Simulation summary

NiCoW$_{2}$ (space group Pmm2, orthorhombic), keeping the W$_{2}$RuNi lattice by DFT-HSE06 -> N(E) within ~0.2 eV of E$_{F}$ 0.542 states/eV per atom, Fermi velocity averaged over the Fermi surface 4.719 10⁵ m/s
Al$_{2}$Cu$_{3}$Pt$_{2}$(11$\bar{2}$0) slab (space group R3m, rhombohedral), film 4.1 angstroms in thickness by DFT-HSE06 -> N(E) within ~0.2 eV of E$_{F}$ 0.431 states/eV per atom
Zn$_{2}$RuLa$_{3}$ (space group P4/mmm, tetragonal) by DFT-PBEsol -> N(E) within ~0.2 eV of E$_{F}$ 1.091 states/eV per atom, G$_{VRH}$ 14.62 GPa, Hill-averaged Young's modulus 40.63 GPa, elastic modulus C$_{11}$ 77.39 GPa, elastic modulus C$_{12}$ 55.05 GPa, elastic modulus C$_{13}$ 52.88 GPa
Ag$_{2}$Ca (space group Imma, orthorhombic) by DFT-HSE06 -> N(E) within ~0.2 eV of E$_{F}$ 0.325 states/eV per atom
ZnLiSrAs$_{2}$ (space group I$\bar{4}$m2, tetragonal) by DFT-PBEsol -> N(E) within ~0.2 eV of E$_{F}$ 0.379 states/eV per atom
A15 AuNb$_{3}$, (110) in-plane biaxial strain of -0.5% by vdW-DF3-opt2 -> N(E) within ~0.2 eV of E$_{F}$ 1.411 states/eV per atom, E$_{strain}$ 0.716 meV/atom, ⟨σ$_{∥}$⟩ (tension positive) -1.349 GPa
Mo3Co2Ni (space group P-6m2), on the lattice of Mo3Ru2Ni by DFT-HSE06 -> N(E) within ~0.2 eV of E$_{F}$ 0.622 states/eV per atom, spin polarization near the Fermi level 10.65 %, maximum site-projected spin moment 2.051 μB
ZnBaGe (space group P6$_{3}$/mmc, hexagonal), (0001) in-plane biaxial strain of +1.6% by HSEsol -> N(E) within ~0.2 eV of E$_{F}$ 0.092 states/eV per atom, E$_{strain}$ 4.407 meV/atom, ⟨σ$_{∥}$⟩ (tension positive) 1.668 GPa
CeCoSi (space group P4/nmm), -0.75% uniaxial strain along [001] by DFT-PBEsol (remark: doubtful) -> N(E) within ~0.2 eV of E$_{F}$ 1.628 states/eV per atom
InNiZr$_{2}$ (space group P4/mmm, tetragonal) by DFT-PBEsol (remark: doubtful) -> N(E) within ~0.2 eV of E$_{F}$ 1.021 states/eV per atom
Al$_{7}$Pt (space group P2/m, monoclinic) by SG4 -> N(E) within ~0.2 eV of E$_{F}$ 0.369 states/eV per atom
PdSnSb2 (space group Cmmm) by HISS -> N(E) within ~0.2 eV of E$_{F}$ 0.370 states/eV per atom, Fermi velocity averaged over the Fermi surface 8.573 10⁵ m/s, G$_{VRH}$ 19.19 GPa, Hill-averaged Young's modulus 52.95 GPa, ν (Hill average) 0.379, longitudinal sound velocity v$_{l}$ (polycrystalline) 3.503 km/s